Simulation summary

crystal & symmetry & system & functional & remark & result \\
\hline
CoNi$_{2}$RuSi$_{8}$ & R$\bar{3}$m & pressure: 12 GPa & PBEsol+DMFT & - & electronic heat capacity coefficient γ 6.55 mJ/(mol K²) \\
CoTi4Te4 & Ibam & - & r²SCAN+rVV10 & - & energy above hull 54 meV/atom; cohesive energy 4.57 eV/atom; states at Fermi level 0.45 per eV per atom; unenhanced Sommerfeld coefficient 9.54 mJ/(mol K²); density 5.56 g/cm³; formation energy with spin-orbit coupling -0.713 eV/atom \\
CoMn8 & I4/mmm & on the lattice of CoNi8 & PBEsol+DMFT & - & electronic heat capacity coefficient γ 65.223 mJ/(mol K²) \\
Al$_{2}$Co$_{3}$V & P4/mmm & uniaxial strain ∥ [001]: -1.2% & PBEsol+DMFT & - & electronic heat capacity coefficient γ 35.334 mJ/(mol K²) \\
RhSi$_{2}$ & Fm$\bar{3}$m & - & PET-OMAD-S (machine-learned potential) & - & mean linear thermal expansion coefficient at 300 K 7.241 10⁻⁶/K; mean Grüneisen parameter at 300 K 1.468; heat capacity at constant pressure at 300 K 66.42 J/(mol K); entropy at 298.15 K 74.10 J/(mol K) \\
Au$_{2}$CLa$_{6}$Pd & P2$_{1}$/c & - & r2SCAN meta-GGA & - & energy above hull 47 meV/atom; cohesive energy 4.78 eV/atom; states at Fermi level 0.94 per eV per atom; unenhanced Sommerfeld coefficient 22.2 mJ/(mol K²); density 7.67 g/cm³; formation energy with spin-orbit coupling -0.578 eV/atom \\
CaLaNi2Pt6B2 & Cmmm & - & r2SCAN meta-GGA & - & energy above hull 40 meV/atom; cohesive energy 5.89 eV/atom; states at Fermi level 0.46 per eV per atom; unenhanced Sommerfeld coefficient 13.0 mJ/(mol K²); density 13.28 g/cm³; formation energy with spin-orbit coupling -0.721 eV/atom \\
Al$_{8}$CuY$_{2}$ & P4/mmm & - & r2SCAN meta-GGA & - & energy above hull 51 meV/atom; cohesive energy 4.06 eV/atom; states at Fermi level 0.33 per eV per atom; unenhanced Sommerfeld coefficient 8.6 mJ/(mol K²); density 3.78 g/cm³ \\
Ge$_{3}$SbTe$_{6}$ & P2$_{1}$/m & - & r²SCAN+rVV10 & - & energy above hull 97 meV/atom; cohesive energy 2.98 eV/atom; states at Fermi level 0.24 per eV per atom; unenhanced Sommerfeld coefficient 5.6 mJ/(mol K²); density 6.17 g/cm³; formation energy with spin-orbit coupling 0.017 eV/atom \\
Ca2Rh2Fe2AsP3 & C2 & - & PBEsol+DMFT & - & electronic heat capacity coefficient γ 22.73 mJ/(mol K²) \\
amorphous AsSb$_{2}$Te$_{2}$ & - & - & r²SCAN+rVV10 & a learned potential made the glass & vibrational entropy at 300 K 5.77 k_B per atom; zero-point energy 19.0 meV/atom \\
Ga$_{2}$Rh$_{5}$Y$_{2}$Zn & P4/mbm & - & r2SCAN meta-GGA & - & energy above hull 53 meV/atom; cohesive energy 5.02 eV/atom; states at Fermi level 0.44 per eV per atom; unenhanced Sommerfeld coefficient 10.3 mJ/(mol K²); density 9.08 g/cm³ \\
RuTaW$_{2}$ & Fm$\bar{3}$m & - & PBEsol+DMFT & - & electronic heat capacity coefficient γ 8.664 mJ/(mol K²) \\
InPSr & P4/nmm & - & r²SCAN+rVV10 & - & energy above hull 54 meV/atom; cohesive energy 3.59 eV/atom; states at Fermi level 0.21 per eV per atom; unenhanced Sommerfeld coefficient 1.47 mJ/(mol K²); density 4.52 g/cm³ \\
Co$_{8}$Fe$_{7}$Sn & Pm$\bar{3}$m & - & r²SCAN, harmonic, at constant volume & - & harmonic heat capacity at 298 K by r2SCAN 362 J/(mol K) \\
Rb2Al(IO3)6 & R-3 & - & r2SCAN meta-GGA & - & energy above hull 16 meV/atom; cohesive energy 3.16 eV/atom; states at Fermi level 0.30 per eV per atom; unenhanced Sommerfeld coefficient 19.2 mJ/(mol K²); density 4.91 g/cm³; formation energy with spin-orbit coupling -0.788 eV/atom \\